Simulation summary

r²SCAN predicts that ScSi$_4$B$_{18}$C (#12) has an electrons per atom (filled shells, C 2p) of 3.2 and a band centre from the valence band top (filled shells, C 2p) of -3.41 eV.